Calculations on p-type carriers in ZnV$_2$O$_2$F$_8$ (space group P$\bar{1}$, #2) with r2SCAN with spin–orbit coupling (remark: The holes are so heavy that they may hop rather than move in bands, which the calculation assumes) yield a highest power factor normalised by the relaxation time at 300 K of 12 ×10¹⁰ W/(m K² s), a highest power factor normalised by the relaxation time at 600 K of 14 ×10¹⁰ W/(m K² s) and a highest power factor normalised by the relaxation time at 900 K of 13 ×10¹⁰ W/(m K² s).
Calculations on p-type carriers in AgBO$_2$ (space group I$\bar{4}$2d, #122) with r2SCAN with spin–orbit coupling yield a highest power factor normalised by the relaxation time at 300 K of 25 ×10¹⁰ W/(m K² s), a highest power factor normalised by the relaxation time at 600 K of 41 ×10¹⁰ W/(m K² s) and a highest power factor normalised by the relaxation time at 900 K of 41 ×10¹⁰ W/(m K² s).
With r2SCAN with spin–orbit coupling, we obtain for holes in ZnGa2SiAs4 (space group I-42m) a highest power factor normalised by the relaxation time at 300 K of 9.0 ×10¹⁰ W/(m K² s), a highest power factor normalised by the relaxation time at 600 K of 32 ×10¹⁰ W/(m K² s) and a highest power factor normalised by the relaxation time at 900 K of 62 ×10¹⁰ W/(m K² s).
With HSE06, we obtain for p-type carriers in DyCuW$_2$O$_8$ (space group P$\bar{1}$, #2) a highest power factor normalised by the relaxation time at 300 K of 7.3 ×10¹⁰ W/(m K² s), a highest power factor normalised by the relaxation time at 600 K of 13 ×10¹⁰ W/(m K² s) and a highest power factor normalised by the relaxation time at 900 K of 14 ×10¹⁰ W/(m K² s).
With HSE06 with spin–orbit coupling, we obtain for p-type carriers in LuGaO$_3$ (space group P6$_3$/mmc, #194) a highest power factor normalised by the relaxation time at 300 K of 9.3 ×10¹⁰ W/(m K² s), a highest power factor normalised by the relaxation time at 600 K of 31 ×10¹⁰ W/(m K² s) and a highest power factor normalised by the relaxation time at 900 K of 50 ×10¹⁰ W/(m K² s).
With r2SCAN with spin–orbit coupling, we obtain for electrons in InPSe3S (space group P1) a peak τ-scaled power factor σS²/τ at 300 K under the constraint abs(S) ≥ 100 μV K⁻¹ of 4.0 ×10¹⁰ W/(m K² s) and a peak τ-scaled power factor σS²/τ at 600 K under the constraint abs(S) ≥ 100 μV K⁻¹ of 13 ×10¹⁰ W/(m K² s).
With HSE06 with spin–orbit coupling, we obtain for p-type carriers in La$_3$PdGa$_5$O$_{14}$ (space group P321, #150) (remark: The holes are so heavy that they may hop rather than move in bands, which the calculation assumes) a highest power factor normalised by the relaxation time at 300 K of 9.7 ×10¹⁰ W/(m K² s), a highest power factor normalised by the relaxation time at 600 K of 14 ×10¹⁰ W/(m K² s) and a highest power factor normalised by the relaxation time at 900 K of 16 ×10¹⁰ W/(m K² s).
Calculations on p-type carriers in Cu$_2$CdGeTe$_3$Se (space group Cm, #8) with r2SCAN with spin–orbit coupling (remark: The undoped crystal's own electrons and holes change the coefficient by 10 μV/K or more up to 10¹⁹ per cm³ at 300 K, up to 10²⁰ at 600 K and up to 10²⁰ at 900 K, and the second set's often at heavier doping and lower temperature too. Those values, of which some even have their sign reversed, hang on the gap, and on giving electrons and holes the same relaxation time. r2SCAN usually makes a gap too narrow. HSE06 gives these bands a gap of 0.52 eV) yield a peak τ-scaled power factor σS²/τ at 300 K under the constraint abs(S) ≥ 100 μV K⁻¹ of 4.6 ×10¹⁰ W/(m K² s) and a peak τ-scaled power factor σS²/τ at 600 K under the constraint abs(S) ≥ 100 μV K⁻¹ of 18 ×10¹⁰ W/(m K² s).
Calculations on electron carriers in Ca$_3$UO$_6$ (space group R$\bar{3}$, #148) with HSE06 with spin–orbit coupling (remark: The electrons are so heavy that they may hop rather than move in bands, which the calculation assumes) yield a highest power factor normalised by the relaxation time at 300 K of 0.62 ×10¹⁰ W/(m K² s), a highest power factor normalised by the relaxation time at 600 K of 0.34 ×10¹⁰ W/(m K² s) and a highest power factor normalised by the relaxation time at 900 K of 0.23 ×10¹⁰ W/(m K² s).
With r2SCAN with spin–orbit coupling, we obtain for electron carriers in BiAsTeSe$_2$ (space group R3m, #160) (remark: The undoped crystal's own electrons and holes change the coefficient by 10 μV/K or more up to 10¹⁹ per cm³ at 600 K and up to 10¹⁹ at 900 K, and the second set's often at heavier doping and lower temperature too. Those values hang on the gap, and on giving electrons and holes the same relaxation time. r2SCAN usually makes a gap too narrow. HSE06 gives these bands a gap of 0.24 eV) a highest power factor normalised by the relaxation time at 300 K of 3.9 ×10¹⁰ W/(m K² s), a highest power factor normalised by the relaxation time at 600 K of 12 ×10¹⁰ W/(m K² s) and a highest power factor normalised by the relaxation time at 900 K of 31 ×10¹⁰ W/(m K² s).
Calculations on holes in InAl2N3 (space group Cmc21) with HSE06 with spin–orbit coupling yield a highest power factor normalised by the relaxation time at 300 K of 37 ×10¹⁰ W/(m K² s), a highest power factor normalised by the relaxation time at 600 K of 70 ×10¹⁰ W/(m K² s) and a highest power factor normalised by the relaxation time at 900 K of 81 ×10¹⁰ W/(m K² s).
Calculations on electron carriers in BaS$_3$ (space group P2$_1$2$_1$2, #18) with r2SCAN with spin–orbit coupling yield a highest power factor normalised by the relaxation time at 300 K of 4.7 ×10¹⁰ W/(m K² s), a highest power factor normalised by the relaxation time at 600 K of 13 ×10¹⁰ W/(m K² s) and a highest power factor normalised by the relaxation time at 900 K of 27 ×10¹⁰ W/(m K² s).
Calculations on p-type carriers in MgSn(SO$_4$)$_2$ (space group C2/m, #12) with r2SCAN with spin–orbit coupling yield a highest power factor normalised by the relaxation time at 300 K of 12 ×10¹⁰ W/(m K² s), a highest power factor normalised by the relaxation time at 600 K of 22 ×10¹⁰ W/(m K² s) and a highest power factor normalised by the relaxation time at 900 K of 26 ×10¹⁰ W/(m K² s).
Calculations on electron carriers in Ba$_3$Cu$_2$Sc$_2$O$_5$S$_2$ (space group I4/mmm, #139) with HSE06 with spin–orbit coupling yield a highest power factor normalised by the relaxation time at 300 K of 4.4 ×10¹⁰ W/(m K² s), a highest power factor normalised by the relaxation time at 600 K of 17 ×10¹⁰ W/(m K² s) and a highest power factor normalised by the relaxation time at 900 K of 29 ×10¹⁰ W/(m K² s).
Calculations on electrons in Sr3In2O6 (space group I4/mmm) with r2SCAN with spin–orbit coupling yield a highest power factor normalised by the relaxation time at 300 K of 2.6 ×10¹⁰ W/(m K² s), a highest power factor normalised by the relaxation time at 600 K of 7.5 ×10¹⁰ W/(m K² s) and a highest power factor normalised by the relaxation time at 900 K of 13 ×10¹⁰ W/(m K² s).
With HSE06 with spin–orbit coupling, we obtain for electrons in IrBi2 (space group P21/c) a highest power factor normalised by the relaxation time at 300 K of 12 ×10¹⁰ W/(m K² s), a highest power factor normalised by the relaxation time at 600 K of 40 ×10¹⁰ W/(m K² s) and a highest power factor normalised by the relaxation time at 900 K of 67 ×10¹⁰ W/(m K² s).
Calculations on electron carriers in SrAu$_2$P$_4$ (space group Fddd, #70) with r2SCAN with spin–orbit coupling (remark: The undoped crystal's own electrons and holes change the coefficient by 10 μV/K or more up to 10¹⁸ per cm³ at 300 K, up to 10²⁰ at 600 K and up to 10²⁰ at 900 K, and the second set's often at heavier doping and lower temperature too. Those values, of which some even have their sign reversed, hang on the gap, and on giving electrons and holes the same relaxation time. r2SCAN usually makes a gap too narrow. HSE06 gives these bands a gap of 0.45 eV) yield a peak τ-scaled power factor σS²/τ at 300 K under the constraint abs(S) ≥ 100 μV K⁻¹ of 16 ×10¹⁰ W/(m K² s).
Calculations on electron carriers in Ag$_3$AsO$_4$ (space group P$\bar{4}$3n, #218) with r2SCAN with spin–orbit coupling (remark: The undoped crystal's own electrons and holes change the coefficient by 10 μV/K or more up to 10¹⁹ per cm³ at 300 K, up to 10¹⁹ at 600 K and up to 10²⁰ at 900 K, and the second set's often at heavier doping and lower temperature too. Those values hang on the gap, and on giving electrons and holes the same relaxation time. r2SCAN usually makes a gap too narrow. HSE06 gives these bands a gap of 1.23 eV) yield a highest power factor normalised by the relaxation time at 300 K of 1.9 ×10¹⁰ W/(m K² s), a highest power factor normalised by the relaxation time at 600 K of 5.3 ×10¹⁰ W/(m K² s) and a highest power factor normalised by the relaxation time at 900 K of 9.4 ×10¹⁰ W/(m K² s).
Calculations on p-type carriers in Ag$_2$SiO$_3$ (space group P2$_1$2$_1$2$_1$, #19) with HSE06 with spin–orbit coupling yield a highest power factor normalised by the relaxation time at 300 K of 6.6 ×10¹⁰ W/(m K² s), a highest power factor normalised by the relaxation time at 600 K of 11 ×10¹⁰ W/(m K² s) and a highest power factor normalised by the relaxation time at 900 K of 15 ×10¹⁰ W/(m K² s).
With HSE06 with spin–orbit coupling, we obtain for electron carriers in LiBeSb (space group P6$_3$mc, #186) a highest power factor normalised by the relaxation time at 300 K of 20 ×10¹⁰ W/(m K² s), a highest power factor normalised by the relaxation time at 600 K of 76 ×10¹⁰ W/(m K² s) and a highest power factor normalised by the relaxation time at 900 K of 150 ×10¹⁰ W/(m K² s).
With r2SCAN with spin–orbit coupling, we obtain for p-type carriers in α-MoO$_3$ (space group Pnma, #62) a highest power factor normalised by the relaxation time at 300 K of 17 ×10¹⁰ W/(m K² s), a highest power factor normalised by the relaxation time at 600 K of 34 ×10¹⁰ W/(m K² s) and a highest power factor normalised by the relaxation time at 900 K of 51 ×10¹⁰ W/(m K² s).
Calculations on p-type carriers in WZ InAs with r2SCAN with spin–orbit coupling (remark: The undoped crystal's own electrons and holes change the coefficient by 10 μV/K or more up to 10¹⁸ per cm³ at 300 K, up to 10¹⁹ at 600 K and up to 10¹⁹ at 900 K, and the second set's often at heavier doping and lower temperature too. Those values, of which some even have their sign reversed, hang on the gap, and on giving electrons and holes the same relaxation time. r2SCAN usually makes a gap too narrow. HSE06 gives these bands a gap of 0.36 eV) yield a peak τ-scaled power factor σS²/τ at 300 K under the constraint abs(S) ≥ 100 μV K⁻¹ of 3.9 ×10¹⁰ W/(m K² s) and a peak τ-scaled power factor σS²/τ at 600 K under the constraint abs(S) ≥ 100 μV K⁻¹ of 14 ×10¹⁰ W/(m K² s).
Calculations on p-type carriers in BaTa$_2$O$_3$(PO$_4$)$_2$ (space group R$\bar{3}$m, #166) with HSE06 with spin–orbit coupling yield a highest power factor normalised by the relaxation time at 300 K of 33 ×10¹⁰ W/(m K² s), a highest power factor normalised by the relaxation time at 600 K of 43 ×10¹⁰ W/(m K² s) and a highest power factor normalised by the relaxation time at 900 K of 46 ×10¹⁰ W/(m K² s).
Calculations on p-type carriers in CsIO$_3$ (space group R3m, #160) with r2SCAN with spin–orbit coupling yield a highest power factor normalised by the relaxation time at 300 K of 4.3 ×10¹⁰ W/(m K² s), a highest power factor normalised by the relaxation time at 600 K of 11 ×10¹⁰ W/(m K² s) and a highest power factor normalised by the relaxation time at 900 K of 20 ×10¹⁰ W/(m K² s).
With r2SCAN with spin–orbit coupling, we obtain for electrons in Ag2BeSnTe4 (space group I-42m) (remark: The undoped crystal's own electrons and holes change the coefficient by 10 μV/K or more up to 10²⁰ per cm³ at 300 K, up to 10²⁰ at 600 K and up to 10²⁰ at 900 K, and the second set's often at heavier doping and lower temperature too. Those values hang on the overlap, and on giving electrons and holes the same relaxation time. r2SCAN can close a real gap) a highest power factor normalised by the relaxation time at 300 K of 4.3 ×10¹⁰ W/(m K² s), a highest power factor normalised by the relaxation time at 600 K of 16 ×10¹⁰ W/(m K² s) and a highest power factor normalised by the relaxation time at 900 K of 30 ×10¹⁰ W/(m K² s).
With r2SCAN with spin–orbit coupling, we obtain for electron carriers in CdBr$_2$ (space group P6$_3$mc, #186) a highest power factor normalised by the relaxation time at 300 K of 2.2 ×10¹⁰ W/(m K² s) and a highest power factor normalised by the relaxation time at 600 K of 6.1 ×10¹⁰ W/(m K² s).
Calculations on electron carriers in IrPTe (space group P2$_1$3, #198) with HSE06 with spin–orbit coupling yield a peak τ-scaled power factor σS²/τ at 900 K under the constraint abs(S) ≥ 100 μV K⁻¹ of 18 ×10¹⁰ W/(m K² s).
With r2SCAN with spin–orbit coupling, we obtain for p-type carriers in IrBr$_3$ (space group C2/m, #12) a highest power factor normalised by the relaxation time at 300 K of 19 ×10¹⁰ W/(m K² s), a highest power factor normalised by the relaxation time at 600 K of 21 ×10¹⁰ W/(m K² s) and a highest power factor normalised by the relaxation time at 900 K of 20 ×10¹⁰ W/(m K² s).
With r2SCAN with spin–orbit coupling, we obtain for electron carriers in AgHg$_2$InSe$_4$ (space group Cm, #8) (remark: The undoped crystal's own electrons and holes change the coefficient by 10 μV/K or more up to 10¹⁸ per cm³ at 300 K, up to 10¹⁹ at 600 K and up to 10¹⁹ at 900 K, and the second set's often at heavier doping and lower temperature too. Those values hang on the gap, and on giving electrons and holes the same relaxation time. r2SCAN usually makes a gap too narrow. HSE06 gives these bands a gap of 0.23 eV) a highest power factor normalised by the relaxation time at 300 K of 0.96 ×10¹⁰ W/(m K² s), a highest power factor normalised by the relaxation time at 600 K of 2.5 ×10¹⁰ W/(m K² s) and a highest power factor normalised by the relaxation time at 900 K of 4.8 ×10¹⁰ W/(m K² s).
Calculations on electron carriers in Zn$_4$Si$_2$O$_7$(OH)$_2$·H$_2$O (space group Imm2, #44) with HSE06 with spin–orbit coupling yield a highest power factor normalised by the relaxation time at 300 K of 2.7 ×10¹⁰ W/(m K² s), a highest power factor normalised by the relaxation time at 600 K of 7.7 ×10¹⁰ W/(m K² s) and a highest power factor normalised by the relaxation time at 900 K of 14 ×10¹⁰ W/(m K² s).
Calculations on electron carriers in MgIn$_2$Te$_4$ (space group I$\bar{4}$, #82) with HSE06 with spin–orbit coupling yield a highest power factor normalised by the relaxation time at 300 K of 9.2 ×10¹⁰ W/(m K² s), a highest power factor normalised by the relaxation time at 600 K of 31 ×10¹⁰ W/(m K² s) and a highest power factor normalised by the relaxation time at 900 K of 55 ×10¹⁰ W/(m K² s).
Calculations on p-type carriers in MgZn$_2$As$_2$ (space group P$\bar{3}$m1, #164) with HSE06 with spin–orbit coupling yield a highest power factor normalised by the relaxation time at 300 K of 6.0 ×10¹⁰ W/(m K² s), a highest power factor normalised by the relaxation time at 600 K of 22 ×10¹⁰ W/(m K² s) and a highest power factor normalised by the relaxation time at 900 K of 43 ×10¹⁰ W/(m K² s).